Simulation summary

| crystal | symmetry | system | observed | method | remark | result |
|---|---|---|---|---|---|---|
| Mn2FeAl | P4/mmm | on the lattice of Mn2FeGa | - | DFT-r2SCAN | doubtful: it relaxed to a cell whose proportions differ from the given one's by over 8% | magnetic moment 2.29 μB/atom |
| As2S5 | Fdd2, #43 | element: S, site: S2 | - | the Bethe-Salpeter equation for an X-ray absorption spectrum (on r²SCAN's bands) | - | σ_abs at the first S K-edge XAS peak (BSE) 0.52 Mb |
| CdPb3S3Se | R3m, #160 | - | - | SevenNet-l3i5 (machine-learned potential) | - | lowest optical phonon frequency at Γ (imaginary shown as negative) 28.63 cm⁻¹ |
| Ni2P | P-62m, #189 | - | - | DFT-r2SCAN | - | first-neighbor distance r(Ni–P) 2.19 Å |
| amorphous Ge–Sb–Se–S (31 at.% Ge, 30 at.% Sb, 34 at.% Se and 5 at.% S) | - | - | - | r²SCAN+rVV10 | a learned potential made the glass; its conductivities tend to be high | Cahill-Pohl lower limit to the thermal conductivity at 300 K 0.33 W/mK; high-temperature limit of the Cahill-Pohl minimum thermal conductivity 0.34 W/mK; longitudinal sound speed c_L 2.69 km/s; v_T 1.48 km/s |
| HfZn3 | R-3m | - | - | DFT-r2SCAN | - | heat of formation -0.23 eV per atom |
| HfCoCuAl | Pmm2, #25 | same cell size and shape as TiCoCuAl | - | DFT-r2SCAN | - | electronic density of states near the Fermi level (within about 0.2 eV) 0.561 states/eV per atom; average band velocity magnitude at E_F 4.281 10⁵ m/s; directionally averaged bare plasma frequency 5.047 eV; (ρλ)_avg over directions 9.561 10⁻¹⁶ Ω m² |
| RbLiHgF4 | P21/m | - | - | DFT-r2SCAN | - | electron DOS effective mass 0.69 mₑ; conduction band effective density of states N_c at 300 K 1.4e+19 per cm³; energy offset of the second conduction band from the first 2.17 eV; effective mass of holes 34 mₑ; hole DOS mass m_dh 40 mₑ; N_V (300 K) 6.3e+21 per cm³ |
| Sn2P2S6 | Cmc21 | - | Sn2P2S6 (monoclinic, first modification): density 3.54 g/cm³ | HSEsol | - | calculated minimum direct band gap 1.56 eV; calculated fundamental gap including spin–orbit effects 1.49 eV; calculated density 3.21 g/cm³; energy above the convex hull of competing phases 57 meV atom⁻¹ |
| SrSnO3 | R-3c, #167 | - | SrSnO3 (perovskite, Pnma): density 6.434 g/cm³ (from unit-cell volume) | DFT-r2SCAN | - | hull distance 0.0 meV atom⁻¹; cohesive energy (E_coh) 5.19 eV per atom; calculated density 6.37 g/cm³; heat of formation with spin-orbit effects included -2.472 eV per atom |
| cubic CdS | F-43m, #216 | - | CdS (hexagonal, P63mc): bulk modulus 59 GPa (293 K, polycrystal average from single-crystal data) | DFT-r2SCAN | - | pressure coefficient of the highest-frequency mode 6.9 cm-1/GPa; Grueneisen coefficient of the highest-lying vibrational mode 1.84; min. Grüneisen γ (modes ≥ 50 cm-1) 1.84; bulk modulus (K) 61 GPa |
| ZnSc4As4S | R3m, #160 | - | - | DFT-r2SCAN | - | directionally averaged hole effective mass (harmonic mean) 2.151 mₑ |
| UNiGa | P-62m, #189 | - | - | DFT-r2SCAN | - | 6d-projected local density of states at the Fermi level per eV per uranium atom 0.25; 5f-projected local density of states at the Fermi level per eV per uranium atom 0.89; 3d-projected local density of states at the Fermi level per eV per nickel atom 0.18; 4s-projected local density of states at the Fermi level per eV per gallium atom 0.010; 4p-projected local density of states at the Fermi level per eV per gallium atom 0.13 |
| BaYNiS3 | Cmcm | - | - | DFT-r2SCAN | - | EFG V_zz (Ni) 11.8 ×10²¹ V/m²; quadrupole asymmetry parameter for nickel 0.36; modulus of the nickel nuclear quadrupole coupling e²Qq/h 46.4 MHz; highest zero-field quadrupole resonance frequency of the Ni nuclei 23.7 MHz |
| Al2CuAgO4 | P-6m2 | - | - | MACE-MPA-0 (machine-learned potential) | without LO-TO splitting | top zone-centre optical mode 732 cm⁻¹ |
| Zr4AsC2S | P-6m2, #187 | - | - | DFT-r2SCAN | - | electronic density of states near the Fermi level (within about 0.2 eV) 0.382 states/eV per atom |
| Rb4LaNd3Se8 | R-3m, #166 | - | - | r²SCAN+rVV10 | - | heat of formation -2.04 eV per atom |
| Cs2U3TaO12 | C2/m, #12 | - | - | r²SCAN+U | - | magnetic moment 0.00 μB/atom |
| BiY0.25Al0.75O3/SrTi0.5Sn0.5O3 heterojunction, coherently strained to (001)-oriented SrTiO3 | - | - | - | a dielectric-dependent hybrid with spin–orbit coupling | this method failed a lab check: barrier for electrons | conduction-band edge of SrTi0.5Sn0.5O3 above that of BiY0.25Al0.75O3 1.034 eV |
| tetragonal SrTiO3 | I4/mcm, #140 | shear strain of +1.2% between the [110] and [001] directions | - | DFT-PBEsol | - | lowest optical phonon frequency at Γ (imaginary shown as negative) -69.76 cm⁻¹ |
| BaCdO2 | Pnma, #62 | - | - | r²SCAN+rVV10 | - | magnetic moment 0.00 μB/atom |
| Cs3PbGe2Br9 | P-3m1, #164 | - | - | r²SCAN+rVV10 | - | VBM-referenced center of mass of the occupied Ge 4s partial DOS -7.34 eV; germanium 4p occupation number per atom 1.7; bromine 4p occupation number per atom 5.5; VBM-referenced center of mass of the occupied Br 4p partial DOS -3.24 eV |
| Ir2Mo3O12 | R-3c, #167 | - | - | r²SCAN+U | - | heat of formation -1.57 eV per atom |
| CsErZnTe3 | Cmcm | - | - | r²SCAN+rVV10 | - | a-axis hole effective mass 0.18 mₑ; hole effective mass along c 1.2 mₑ; hole mass along the b-axis 2.5 mₑ |
| YBi2ScO6 | R3, #146 | - | - | DFT-r2SCAN | signs depend on the cell's orientation | nonlinear optical coefficient d31 7.18 pm/V; nonlinear optical coefficient d33 6.73 pm/V; nonlinear optical coefficient d22 1.75 pm/V; nonlinear optical coefficient d11 1.20 pm/V |
| C15H22O | P21, #4 | - | - | r²SCAN+rVV10 | - | electron DOS effective mass 16 mₑ; conduction band effective density of states N_c at 300 K 1.7e+21 per cm³; energy offset of the second conduction band from the first 0.00 eV; effective mass of holes 20 mₑ; hole DOS mass m_dh 12 mₑ; N_V (300 K) 1e+21 per cm³ |
| Ho4Zr3O12 | P-1, #2 | - | - | DFT-r2SCAN | - | electron DOS effective mass 2.1 mₑ; conduction band effective density of states N_c at 300 K 7.8e+19 per cm³; energy offset of the second conduction band from the first 0.36 eV; effective mass of holes 3.3 mₑ; hole DOS mass m_dh 5.7 mₑ; N_V (300 K) 3.4e+20 per cm³ |
| B1 SrSe | - | point defect As_Se | - | r²SCAN+rVV10 with HSE06 band edges | - | luminescence band width at 300 K for capture of an electron by the defect with charge 0 0.36 eV |
| amorphous Pb0.5Ta0.5Ox | - | - | - | r²SCAN+rVV10 | a learned potential made the glass | harmonic specific heat at 500 K 0.280 J/(g K); harmonic specific heat at 600 K 0.288 J/(g K) |
| Tl2PaI4Br2 | C2/m | - | - | r²SCAN+rVV10 | - | mean atoms-in-molecules (AIM) charge on Tl 0.69 e; mean atoms-in-molecules (AIM) charge on Pa 2.16 e; mean atoms-in-molecules (AIM) charge on I -0.57 e; mean atoms-in-molecules (AIM) charge on Br -0.64 e |
| Tl3GeF7 | Cm, #8 | - | - | r²SCAN+rVV10 | - | calculated minimum direct band gap with spin-orbit coupling 3.92 eV |
| Ca4AuGa | C2/c | - | - | DFT-r2SCAN | - | ε′(633 nm) -8.9; imaginary permittivity ε″ at 633 nm 8.3 |